Computed values

| compound | symmetry | theory | result |
|---|---|---|---|
| ScPd2Cu2 | C2/m | r2SCAN | magnitude of the Pd quadrupole coupling constant 92.8 MHz; highest-frequency Pd NQR line 26.7 MHz; main component Vzz of the EFG tensor at Cu 1.16 ×10²¹ V/m²; asymmetry parameter η of the Cu EFG tensor 0.68; magnitude of the Cu quadrupole coupling constant 6.18 MHz; highest-frequency Cu NQR line 3.32 MHz |
| YbCuGe | P63/mmc | r2SCAN | magnitude of the Ge quadrupole coupling constant 11.0 MHz; highest-frequency Ge NQR line 1.84 MHz |
| CoSbS2 | R-3m | r2SCAN | magnitude of the Sb quadrupole coupling constant 303 MHz; highest-frequency Sb NQR line 91.0 MHz; main component Vzz of the EFG tensor at S 4.04 ×10²¹ V/m²; asymmetry parameter η of the S EFG tensor 0.00; magnitude of the S quadrupole coupling constant 6.78 MHz; highest-frequency S NQR line 3.39 MHz |
| Sr2Pd3CuAl4 | P-4m2 | r2SCAN | magnitude of the Cu quadrupole coupling constant 19.7 MHz; highest-frequency Cu NQR line 9.83 MHz |
| Ni4Cu4Zn | I4/mmm | r2SCAN | magnitude of the Zn quadrupole coupling constant 3.98 MHz; highest-frequency Zn NQR line 1.19 MHz |
| C16H12FNO2S | P-1 | r²SCAN+rVV10 | magnitude of the S quadrupole coupling constant 19.3 MHz; highest-frequency S NQR line 9.64 MHz; main component Vzz of the EFG tensor at F 22.9 ×10²¹ V/m²; asymmetry parameter η of the F EFG tensor 0.07 |
| NbPdPt6 | Fmmm | r2SCAN | magnitude of the Pd quadrupole coupling constant 129 MHz; highest-frequency Pd NQR line 38.0 MHz |
| CoNi | I41/amd | r2SCAN | magnitude of the Ni quadrupole coupling constant 1.77 MHz; highest-frequency Ni NQR line 0.884 MHz |
| K6Na2MnW6O24·12H2O | R-3m | r²SCAN+U | magnitude of the Na quadrupole coupling constant 0.539 MHz; highest-frequency Na NQR line 0.270 MHz; main component Vzz of the EFG tensor at Mn 2.06 ×10²¹ V/m²; asymmetry parameter η of the Mn EFG tensor 0.00; magnitude of the Mn quadrupole coupling constant 16.4 MHz; highest-frequency Mn NQR line 4.93 MHz |
| SrCaBi2 | P4/mmm | r²SCAN+rVV10 | magnitude of the Ca quadrupole coupling constant 0.816 MHz; highest-frequency Ca NQR line 0.175 MHz; main component Vzz of the EFG tensor at Bi -56.7 ×10²¹ V/m²; asymmetry parameter η of the Bi EFG tensor 0.28; magnitude of the Bi quadrupole coupling constant 579 MHz; highest-frequency Bi NQR line 95.9 MHz |
| CaCu3Ga2 | P6/mmm | r2SCAN | magnitude of the Cu quadrupole coupling constant 5.02 MHz; highest-frequency Cu NQR line 2.86 MHz; main component Vzz of the EFG tensor at Ga -7.57 ×10²¹ V/m²; asymmetry parameter η of the Ga EFG tensor 0.00; magnitude of the Ga quadrupole coupling constant 31.3 MHz; highest-frequency Ga NQR line 15.7 MHz |
| Mg2NbIr5B2 | P4/mbm | r2SCAN | magnitude of the Nb quadrupole coupling constant 35.9 MHz; highest-frequency Nb NQR line 5.99 MHz |
| CaMgIr | P-62m | r2SCAN | magnitude of the Mg quadrupole coupling constant 4.07 MHz; highest-frequency Mg NQR line 1.20 MHz |
| C13H9Fe2NO6S | P-1 | r²SCAN+rVV10 | magnitude of the S quadrupole coupling constant 24.8 MHz; highest-frequency S NQR line 13.5 MHz |
| Zr4RuCu | Cmmm | r2SCAN | magnitude of the Cu quadrupole coupling constant 14.2 MHz; highest-frequency Cu NQR line 7.10 MHz |
| Nb2V2W3 | C2/m | r2SCAN | magnitude of the V quadrupole coupling constant 1.23 MHz; highest-frequency V NQR line 0.251 MHz |
| CsGaHP3O10 | Pca21 | r2SCAN | magnitude of the Ga quadrupole coupling constant 7.60 MHz; highest-frequency Ga NQR line 4.00 MHz; main component Vzz of the EFG tensor at H 1.40 ×10²¹ V/m²; asymmetry parameter η of the H EFG tensor 0.23; magnitude of the H quadrupole coupling constant 0.097 MHz; highest-frequency H NQR line 0.078 MHz |
| K2CuCoCl6 | P-1 | r²SCAN+U | magnitude of the Cu quadrupole coupling constant 63.0 MHz; highest-frequency Cu NQR line 31.5 MHz; main component Vzz of the EFG tensor at Co 8.35 ×10²¹ V/m²; asymmetry parameter η of the Co EFG tensor 0.01; magnitude of the Co quadrupole coupling constant 84.8 MHz; highest-frequency Co NQR line 18.2 MHz |
| dolomite-type SrSn(BO3)2 | R-3 | r2SCAN | magnitude of the O quadrupole coupling constant 4.75 MHz; highest-frequency O NQR line 1.27 MHz |
| BaCuAl | P213 | r2SCAN | magnitude of the Cu quadrupole coupling constant 35.1 MHz; highest-frequency Cu NQR line 17.5 MHz; main component Vzz of the EFG tensor at Al 3.27 ×10²¹ V/m²; asymmetry parameter η of the Al EFG tensor 0.00; magnitude of the Al quadrupole coupling constant 11.6 MHz; highest-frequency Al NQR line 3.48 MHz |
| LaScCu2 | P4/mmm | r2SCAN | magnitude of the Sc quadrupole coupling constant 13.4 MHz; highest-frequency Sc NQR line 2.88 MHz; main component Vzz of the EFG tensor at Cu -2.56 ×10²¹ V/m²; asymmetry parameter η of the Cu EFG tensor 0.00; magnitude of the Cu quadrupole coupling constant 13.6 MHz; highest-frequency Cu NQR line 6.80 MHz |
| Fe14GaGe | Cmmm | r2SCAN | magnitude of the Ge quadrupole coupling constant 13.7 MHz; highest-frequency Ge NQR line 2.21 MHz |
| K3LuGe2O7 | P63/mmc | r2SCAN | magnitude of the Ge quadrupole coupling constant 34.3 MHz; highest-frequency Ge NQR line 5.72 MHz |
| NaMgVCl6 | P-31c | r²SCAN+U | magnitude of the Mg quadrupole coupling constant 0.973 MHz; highest-frequency Mg NQR line 0.292 MHz; main component Vzz of the EFG tensor at V 7.59 ×10²¹ V/m²; asymmetry parameter η of the V EFG tensor 0.00; magnitude of the V quadrupole coupling constant 9.54 MHz; highest-frequency V NQR line 2.04 MHz |
| Nb2Ir2GaBi | I-42d | r2SCAN | magnitude of the Ga quadrupole coupling constant 3.66 MHz; highest-frequency Ga NQR line 1.83 MHz; main component Vzz of the EFG tensor at Bi 3.87 ×10²¹ V/m²; asymmetry parameter η of the Bi EFG tensor 0.00; magnitude of the Bi quadrupole coupling constant 39.5 MHz; highest-frequency Bi NQR line 6.58 MHz |
| ScCuB | Cmcm | r2SCAN | magnitude of the Cu quadrupole coupling constant 12.4 MHz; highest-frequency Cu NQR line 6.28 MHz; main component Vzz of the EFG tensor at B -0.58 ×10²¹ V/m²; asymmetry parameter η of the B EFG tensor 0.36; magnitude of the B quadrupole coupling constant 0.566 MHz; highest-frequency B NQR line 0.289 MHz |
| MgCrRu2 | P4/mmm | r2SCAN | magnitude of the Cr quadrupole coupling constant 2.64 MHz; highest-frequency Cr NQR line 1.32 MHz; main component Vzz of the EFG tensor at Ru 0.89 ×10²¹ V/m²; asymmetry parameter η of the Ru EFG tensor 0.00; magnitude of the Ru quadrupole coupling constant 9.85 MHz; highest-frequency Ru NQR line 2.96 MHz |
| RuBrCl6 | C2/c | r²SCAN+rVV10 | magnitude of the Br quadrupole coupling constant 945 MHz; highest-frequency Br NQR line 473 MHz |
| BaRu(BO3)2 | R-3 | r2SCAN | magnitude of the Ru quadrupole coupling constant 234 MHz; highest-frequency Ru NQR line 70.2 MHz; main component Vzz of the EFG tensor at B 2.67 ×10²¹ V/m²; asymmetry parameter η of the B EFG tensor 0.00; magnitude of the B quadrupole coupling constant 2.62 MHz; highest-frequency B NQR line 1.31 MHz |
| Cs2Au2ZrTe4 | C222 | r²SCAN+rVV10 | magnitude of the Zr quadrupole coupling constant 4.96 MHz; highest-frequency Zr NQR line 1.49 MHz; main component Vzz of the EFG tensor at Te 24.5 ×10²¹ V/m²; asymmetry parameter η of the Te EFG tensor 0.83 |
| SrCaCdBiAs | Cmc21 | r²SCAN+rVV10 | magnitude of the Ca quadrupole coupling constant 1.36 MHz; highest-frequency Ca NQR line 0.285 MHz; main component Vzz of the EFG tensor at Cd 5.88 ×10²¹ V/m²; asymmetry parameter η of the Cd EFG tensor 0.25; main component Vzz of the EFG tensor at Bi -38.2 ×10²¹ V/m²; asymmetry parameter η of the Bi EFG tensor 0.27 |
| Rb2InTiCl6 | P21/c | r²SCAN+U+rVV10 | magnitude of the In quadrupole coupling constant 26.9 MHz; highest-frequency In NQR line 4.37 MHz; main component Vzz of the EFG tensor at Ti 8.50 ×10²¹ V/m²; asymmetry parameter η of the Ti EFG tensor 0.15; magnitude of the Ti quadrupole coupling constant 50.8 MHz; highest-frequency Ti NQR line 10.9 MHz |